Computed values

compound	space group	case	functional	remark	result
Sc₂AgGa₃	P3m1	-	DFT-r2SCAN	-	energy above the convex hull 0.0 meV/atom; atomization energy per atom 3.80 eV atom⁻¹; density of states at the Fermi energy 0.22 per eV per atom; γ_bare 3.12 mJ/(mol K²); D_calc 6.13 g/cm^3
AgAl₅S₈	F4̄3m	-	DFT-r2SCAN	-	vib. entropy (50 K) 22 J/(mol K); vib. entropy (100 K) 83 J/(mol K); vib. entropy (200 K) 221 J/(mol K); vib. entropy (298 K) 333 J/(mol K); vib. entropy (600 K) 559 J/(mol K); vib. entropy (1000 K) 732 J/(mol K)
Ba₂Ge₂Se₅	Pnma	-	r²SCAN+rVV10	-	vib. entropy (50 K) 64.8 J/(mol K); vib. entropy (100 K) 161.1 J/(mol K); vib. entropy (200 K) 293.4 J/(mol K); vib. entropy (298 K) 378.0 J/(mol K); vib. entropy (600 K) 531.0 J/(mol K); vib. entropy (1000 K) 645.3 J/(mol K)
Mg₂RhAl₃	R3̄m	under an applied pressure of 10 GPa	PBEsol+DMFT	-	γ 4.068 mJ/(mol K²)
half-Heusler CePdBi	-	-	r²SCAN+rVV10	-	vib. entropy (50 K) 21.6 J/(mol K); vib. entropy (100 K) 58.2 J/(mol K); vib. entropy (200 K) 105.3 J/(mol K); vib. entropy (298 K) 134.1 J/(mol K); vib. entropy (600 K) 186.0 J/(mol K); vib. entropy (1000 K) 224.1 J/(mol K)
TiAl	P-6m2	-	PBEsol+DMFT	-	γ 7.662 mJ/(mol K²)
YAgBi₂	P4/nmm	-	r²SCAN+rVV10	-	energy above the convex hull 36 meV/atom; atomization energy per atom 3.69 eV atom⁻¹; density of states at the Fermi energy 0.36 per eV per atom; γ_bare 3.40 mJ/(mol K²); D_calc 9.84 g/cm^3; SOC-corrected formation energy -0.515 eV atom⁻¹
Pd₆CuIn	P4/mmm	-	DFT-r2SCAN	-	energy above the convex hull 33 meV/atom; atomization energy per atom 4.12 eV atom⁻¹; density of states at the Fermi energy 0.92 per eV per atom; γ_bare 17.36 mJ/(mol K²); D_calc 11.26 g/cm^3
Li₃CePa₂Se₆	C2/m	-	DFT-r2SCAN	-	energy above the convex hull 43 meV/atom; atomization energy per atom 4.67 eV atom⁻¹; density of states at the Fermi energy 0.33 per eV per atom; γ_bare 9.2 mJ/(mol K²); D_calc 6.27 g/cm^3; SOC-corrected formation energy -1.618 eV atom⁻¹
Ba₂Sc₂O₅	Ima2	-	r²SCAN, harmonic	-	r2SCAN first phonon gap ω_top/ω_bottom (no gap = 1) 1.02; zero-point energy (ZPE) calculated with r2SCAN 53.0 meV/atom; S_vib(298 K, r2SCAN) 217.8 J/(mol K)
NbCo₂NiSi₅	P3m1	-	PBEsol+DMFT	-	γ 5.166 mJ/(mol K²)
melt-quenched amorphous HfSiScOx (Hf:Si:Sc = 56:29:15)	-	-	r²SCAN+rVV10	a learned potential made the glass	phonon contribution to the entropy at 300 K 2.19 k_B per atom; zero-point energy 78.6 meV/atom
Mg₃ZnBi	P2₁/m	-	DFT-r2SCAN	-	energy above the convex hull 88 meV/atom; atomization energy per atom 1.90 eV atom⁻¹; density of states at the Fermi energy 0.27 per eV per atom; γ_bare 3.15 mJ/(mol K²); D_calc 5.02 g/cm^3; SOC-corrected formation energy -0.109 eV atom⁻¹
CdZnS2	P-4m2	-	a learned potential, harmonic, on a structure that the potential relaxed and DFT didn't	-	MLIP ratio of the top to the bottom of the first phonon gap (1 if gapless) 1.37; zero-point vibrational energy (ZPVE) from a machine-learning interatomic potential 36.9 meV/atom; MLIP vibrational entropy S_vib at 298 K 128.8 J/(mol K)
Zr₆NbBi₂	P6̄2m	-	DFT-r2SCAN	-	energy above the convex hull 24 meV/atom; atomization energy per atom 5.28 eV atom⁻¹; density of states at the Fermi energy 0.77 per eV per atom; γ_bare 16.47 mJ/(mol K²); D_calc 8.41 g/cm^3; SOC-corrected formation energy -0.243 eV atom⁻¹
Rh₂CoPtAl₄	R3̄m	biaxially strained by +2% in the (0001) plane, cell otherwise fixed	PBEsol+DMFT	-	γ 33.064 mJ/(mol K²)